Computed values

Task: estimate the DFT-r2SCAN result for Al14Fe3Y2 (space group P63/mmc, no. 194).
Answer: energy above the convex hull 7 meV per atom, atomization energy per atom 4.16 eV/atom, density of states at the Fermi energy 0.39 per eV per atom, γ_bare 17.5 mJ/(mol K²) and density 4.04 g/cc